First-principles data

Q: What does LDA give for cubic BaO in F-43m, No. 216?
A: The unit cell volume is 194.9 Å³ and the number of atoms in the cell is 8.

Task: estimate the rVV10 result for IrNi3Se8 in P-3m1.
Answer: unit cell volume 235.3 Å³ and number of atoms in the cell 12

Q: What does MACE-MPA-0 (machine-learned potential) give for tetragonal AlIn2Sb3 in I-4m2, No. 119?
A: The unit cell volume (Z = 2) is 406.1 Å³.

Q: What does LDA give for cubic Mg3Ni in Pm-3m, No. 221?
A: The unit cell volume (Z = 1) is 65.72 Å³.

Task: estimate the LDA result for rhombohedral Al2HfMgO6 in R32, No. 155.
Answer: unit cell volume (hexagonal axes, Z = 3) 272.6 Å³

Task: estimate the r²SCAN result for rhombohedral O4PPr3Zn in R-3m, No. 166.
Answer: unit cell volume (hexagonal axes, 54 atoms) 911.5 Å³

Task: estimate the r²SCAN result for rhombohedral Mg5S3SeTe in R3m, No. 160.
Answer: unit cell volume (hexagonal axes) 761.6 Å³ and number of formula units Z 3

Q: What does r²SCAN give for rhombohedral CGaMn2 in R-3m, No. 166?
A: The unit cell volume (hexagonal axes, 12 atoms) is 135.7 Å³.

Q: What does r²SCAN give for orthorhombic Lu2Ni2Zn in Immm, No. 71?
A: The unit cell volume is 171.2 Å³ and the number of atoms in the cell is 10.

Q: What does GGA-PBEsol give for SnSe3 in P4/nmm?
A: The unit cell volume (Z = 2) is 193.1 Å³.

Q: What does MACE-MPA-0 (machine-learned potential) give for Pb2SO4F2 in C2/c?
A: The unit cell volume (Z = 4) is 548.5 Å³.

Task: estimate the rVV10 result for rhombohedral PbSe2SnTe in R3m, No. 160.
Answer: unit cell volume (hexagonal axes) 454.3 Å³ and number of atoms in the cell 15

Task: estimate the optB88-vdW result for tetragonal O2Sn in P42/nmc, No. 137.
Answer: unit cell volume (Z = 2) 73.04 Å³

Q: What does r²SCAN+rVV10 give for trigonal Sc2CHF in P3m1, No. 156?
A: The unit cell volume (Z = 1) is 56.95 Å³.

Q: What does PET-OMat-S (machine-learned potential) give for tetragonal InSc in P4/mmm, No. 123?
A: The unit cell volume (Z = 1) is 45.18 Å³ and the volume per atom is 22.59 Å³.

Task: estimate the AM05 result for AuSn3 in Pm-3m.
Answer: unit cell volume 94.17 Å³ and number of formula units Z 1

Q: What does r²SCAN give for orthorhombic AcSi in Cmcm, No. 63?
A: The unit cell volume is 231.4 Å³, the number of atoms in the cell is 8 and the volume per atom is 28.93 Å³.

Task: estimate the GGA-PBEsol result for stannite-type Cu2GeSe4Zn.
Answer: unit cell volume 342.3 Å³ and number of atoms in the cell 16

Q: What does GGA-PBE give for orthorhombic FeLaMn in Imma, No. 74?
A: The unit cell volume (12 atoms) is 212.0 Å³.

Task: estimate the r²SCAN result for Ca2C in Fm-3m.
Answer: unit cell volume (Z = 4) 244.9 Å³ and volume per atom 20.41 Å³

Task: estimate the HSE06+D3(BJ) result for HfZrTiTe3S3 in P1.
Answer: unit cell volume (9 atoms) 218.8 Å³

Q: What does r²SCANh give for monoclinic HfO8W2 in C2, No. 5?
A: The unit cell volume (Z = 2) is 265.5 Å³.

Task: estimate the r²SCAN result for cubic CaO4Sc2 in Fd-3m, No. 227.
Answer: unit cell volume 745.4 Å³ and number of formula units Z 8

Q: What does PBE+U give for orthorhombic O5ScSr2V in Ima2, No. 46?
A: The unit cell volume (36 atoms) is 537.8 Å³.